Task: estimate the PBEsol result for ordered In0.25Ga0.25Al0.5As0.5Sb0.5 in P2, #3.
Answer: shear modulus (Hill average) 30.42 GPa, Young's modulus (Hill average) 77.52 GPa, highest zone-centre vibration of the computed cell 331.7 cm⁻¹, Poisson's ratio (Hill average) 0.274, Vickers hardness (empirical estimate) 4.593 GPa and longitudinal speed of sound in a polycrystal 4.491 km/s

Q: What does HSE06 give for orthorhombic PbZnS$_2$ in Pmn2$_1$, no. 31 (at 1 GPa)?
A: The volume is 25.9 Å³/atom.

Q: What does r2SCAN+rVV10 give for orthorhombic K$_2$NaGaSb$_2$ in Ibam, no. 72?
A: The energy above hull is 0.0 meV/atom, the cohesive energy is 2.50 eV/atom, the density is 3.59 g/cm³ and the formation energy with spin-orbit coupling is -0.563 eV/atom.

Task: estimate the r2SCAN+rVV10 result for rhombohedral Tl$_2$O in R$\bar{3}$m, no. 166.
Answer: elastic constant (C11) 61.4 GPa, elastic constant (C12) 27.6 GPa, elastic constant (C13) 16.5 GPa, elastic constant (C33) 34.0 GPa, elastic constant (C44) 11.6 GPa and elastic constant (C14) 3.0 GPa

Q: What does r²SCAN give for ScFe4Si2 in Pnnm?
A: The shear modulus is 81 GPa and the Young's modulus is 204 GPa.

Task: estimate the PBEsol result for BaCa3O4 in Cmmm (remark: without LO-TO splitting).
Answer: highest zone-center phonon 486 cm-1

Q: What does r2SCAN+rVV10 give for NbNi3 in Pmmn (-2% uniaxial strain along [100])?
A: The density of states within about 0.2 eV of the Fermi level is 0.611 states/eV per atom, the energy relative to the unstrained cell is 4.732 meV/atom and the uniaxial stress, positive in tension is -6.315 GPa.

Q: What does PBEsol+DMFT at 600 K with a fixed double counting give for trigonal Ti$_3$CrCo$_6$Si$_2$ in P3m1, no. 156 (double counting: fixed, bands: pbesol, kelvin: 600)?
A: The magnetic ions' share of the states at the poorer edge of the gap by DMFT, taken as 0 if there is no gap or a wide band sets it is 0.00 %.

Q: What does HSE06 give for RbHgMnCl5 in C2/c?
A: The computed band gap is 3.03 eV.

Task: estimate the BEEF-vdW result for cubic perovskite CsMgCl$_3$.
Answer: volume 27.5 Å³/atom

Q: What does r²SCAN give for rhombohedral Ca$_2$Pd$_3$Zn in R$\bar{3}$m, no. 166?
A: The states at the Fermi level is 0.30 per eV per atom.

Q: What does rev-vdW-DF2 give for Y5CSe4 in I4/m?
A: The density is 5.76 g/cm³, the energy above competing phases is 28 meV/atom and the states at Fermi level is 0.45 per eV per atom.

Q: What does r²SCAN give for InGaAlSb3 in C2221?
A: The electron effective mass is 0.05 m_e.

Task: estimate the r²SCAN result for monoclinic K$_3$Sr$_2$RuO$_6$ in C2/m, no. 12.
Answer: largest spin moment within a sphere 1.67 μB

Q: What does r2SCAN+U give for monoclinic RaMn(PO$_4$)$_2$ in C2/m, no. 12?
A: The Neel temperature is 2.8 K, the mean field temperature is 19 K and the Curie Weiss temperature is -23 K.

Task: estimate the r²SCAN result for Sc3RuSi3 in C2/m.
Answer: wavelength (dip in reflectance) 700 nm and reflectance (dip in reflectance) 42 %